crystal; space group; case; method; remark; result
tetragonal RbCdCl2Br; P4/mmm; -1% uniaxial strain along [001]; r2SCAN+D3(BJ); -; "hole conductivity effective mass (directional harmonic mean) 0.523 mₑ; E_strain 0.665 meV/atom; axial stress under uniaxial loading (tensile positive) -0.583 GPa"
orthorhombic CuHg2AlTe4; Pmn2_1; substitutional Mg on the Al site, in the growth that favours it most; r2SCAN+rVV10 with HSE06 band edges; -; "formation energy E_f of the defect with charge 0 for a Fermi level at the top of the valence band 0.62 eV; formation energy E_f of the defect with charge -1 for a Fermi level at the top of the valence band 0.66 eV"
rhombohedral RhBO3; R-3c; at 600 K; r²SCAN; -; "κph ∥ a 28 W/m-K; lattice contribution to the b-axis thermal conductivity 28 W/m-K; c-axis lattice thermal conductivity 25 W/m-K"
trigonal PbPtPuO6; P-31c; -; r²SCAN; -; heat of formation -1.58 eV atom⁻¹
tetragonal Pu2O2Te; I4/mmm; -; r²SCAN; -; net spin moment 2.00 μ_B/atom
corundum (alumina); -; Cu-C pair (Cu_i–C_O); r²SCAN; "the host may rearrange around C_O–Cu_i(-3); a level of C_O–Cu_i may be missing"; (3-/-) charge transition level above the VBM 7.14 eV
hexagonal Sm3MnGaS7; P6_3; -; HSE; -; "clamped-ion dielectric permittivity ε(∞) 6.50; refractive index n 2.55; double refraction 0.042; below-gap reflectance 0.191; αe 40.1 Å³ per formula unit"
tetragonal Mn2Pt9As; P4/mmm; -; r²SCAN; -; "4p-projected electron count per As site in the occupied bands 3.2; occupied As 4p band centre relative to EF -5.72 eV"
tetragonal ZrNi5Sb; P4/mmm; -; r²SCAN; -; "ε″ (interband, 3 eV) 13; ε″ (interband, 5 eV) 7.5"
(0001) rhombohedral AlP3 surface; R-3m; 9.1 Å film; HSE; -; calculated smallest direct gap 1.137 eV
Zr3Pd2In; P4/mmm; -; r²SCAN; -; "real part of the dielectric constant at a wavelength of 633 nm -4.6; absorptive part ε2 of the complex permittivity for 633 nm light 16"
rhombohedral magnesium gallium selenide; R-3m; at 600 K; r2SCAN+rVV10; -; "Λ_median of heat-carrying phonons 19 nm; median phonon group velocity (heat-carrying modes) 2.1 km/s; κ-weighted median phonon relaxation time 7.8 ps"
Ni6Zn2C; Fm-3m; -; r²SCAN; -; "single-crystal elastic constant C11 282 GPa; single-crystal elastic constant C12 169 GPa; single-crystal elastic constant C44 108 GPa"
orthorhombic Ca3PbSe4; Pmmm; -; r²SCAN; -; maximum directional lattice thermal conductivity at 300 K from the Boltzmann transport equation with r2SCAN 4.74 W/m-K
triclinic C24H28Co2; P-1; -; HSE; -; calculated Eg 2.60 eV
monoclinic Ba2ZnSi2S7; C2/c; -; r2SCAN+rVV10; -; "bulk/shear modulus ratio 2.16; speed of sound (longitudinal) 4.57 km/s; transverse sound velocity 2.44 km/s; average speed of sound 2.73 km/s; TD 278 K; minimum phonon thermal conductivity 0.61 W/m-K"
tetragonal PtCuZn2; P4/mmm; -; r²SCAN; -; "dip position in the reflection spectrum 480 nm; reflectance at the dip minimum 41 %"
Li4SrP2; R-3m; Sr on Li's site, site 6c at 0 0 0.43; DD-RSH-CAM; -; "(0/+) charge transition level above the VBM 1.91 eV; donor ionization energy (0/+) 0.03 eV"
monoclinic Ta2Cr3B4; C2/m; -; r²SCAN; -; cell volume per atom 10.2 Å^3/atom
orthorhombic SrMg7Zn5; Imm2; -; r²SCAN; -; "nearest-neighbour Zn–Zn distance 2.72 Å; Mg–Zn nearest-neighbor distance 2.80 Å; nearest-neighbour Mg–Mg distance 2.90 Å; Sr–Mg nearest-neighbor distance 3.35 Å"
tetragonal TbCo9Si2; I4_1/amd; -; r²SCAN; -; "theoretical density 8.45 g/cm3; energy above the convex hull of competing phases 98 meV/atom; N(EF) 0.72 per eV per atom"
tetragonal Rb4GeS4; P4_2/nmc; -; r2SCAN+rVV10; -; conduction-band effective mass 0.46 mₑ
Ba2NbO4; I4/mmm; -; r²SCAN; -; "width of the transparency window above the lowest plasmon 2.45 eV; width of the photon-energy range with indefinite permittivity 0.36 eV; C* (CIE L*C*h) 13; lightness in CIE L*a*b* colour space 31; CIELAB red–green component 0.00; b* -13"
orthorhombic BaAgScS3; Pnma; missing Sc atom, in the growth that favours it most; r2SCAN with HSE06 band edges; -; "formation energy E_f of the defect with charge 0 for a Fermi level at the top of the valence band 1.81 eV; formation energy E_f of the defect with charge -3 for a Fermi level at the top of the valence band 3.38 eV"
(10-12) hexagonal Sr6GaN5 surface; P6_3/mcm; Sr-terminated, with N beneath; r²SCAN; -; calculated forbidden gap width at the crystal surface 0.53 eV
2D heterostructure PtSe2/MoTeS; -; -; r2SCAN+rVV10; -; "adhesion energy 16.38 meV/Å²; interlayer distance 3.34 Å; interface dipole (ID) -0.069 eV"
monoclinic ordered HfTaSe3.5Te0.5; Pm; substitutional Cl on the Se site (site 5 of 7), 1 in 14; rVV10; -; near-Fermi-level density of states (DOS, window half-width ≈ 0.4 eV) 0.451 states/eV per atom
tetragonal Ir3InAl2; P4/mmm; -; GGA-PBEsol; -; "frequency of the lowest Γ-point optical mode (negative values denote imaginary frequencies) 69.09 cm⁻¹; phonon-limited in-plane resistivity ρab at 300 K 5.014 micro-ohm cm; phonon contribution to the c-axis resistivity at 300 K 5.694 micro-ohm cm; λe-ph 0.175; electron mean free path (EMFP) at 300 K 35.49 nm"
tetragonal Sr2Pd4CuSn3; P-4m2; -; r²SCAN; -; "free-carrier plasma frequency 4.76 eV; rms Fermi velocity ⟨v_F²⟩^(1/2) 6.44 ×10⁵ m/s; bulk resistivity × electron mean free path 14.3 ×10⁻¹⁶ Ω m²; smallest principal plasma frequency 3.55 eV; max. plasma freq. 5.27 eV; product of resistivity and electron mean free path along the most favourable axis 11.6 ×10⁻¹⁶ Ω m²"
YbCdSn; P-62m; -; r2SCAN + spin-orbit coupling; The undoped crystal's own electrons and holes change the coefficient by 10 μV/K or more up to 10²¹ per cm³ at 300 K, up to 10²¹ at 600 K and up to 10²¹ at 900 K, and the second set's often at heavier doping and lower temperature too. Those values, of which some even have their sign reversed, hang on the overlap, and on giving electrons and holes the same relaxation time. r2SCAN can close a real gap; "undoped thermopower S at 300 K with relaxation time inversely proportional to the DOS -79 uV/K; undoped thermopower S at 600 K with relaxation time inversely proportional to the DOS -115 uV/K; undoped thermopower S at 900 K with relaxation time inversely proportional to the DOS -94 uV/K"
tetragonal FeGeSi; P4/nmm; -; r²SCAN; -; "theoretical density 6.44 g/cm3; energy above the convex hull of competing phases 178 meV/atom; crystal binding energy relative to isolated atoms 4.41 eV atom⁻¹; N(EF) 0.24 per eV per atom"
(100) tetragonal Ba5Hg3O surface; I4/mcm; -; RPBE; relaxed again to an a axis 8% longer than its try's; N adsorption energy (RPBE) -0.20 eV